Q: What does PBE0 give for orthorhombic ZnSb [Pbca]?
A: The computed least direct gap is 1.46 eV.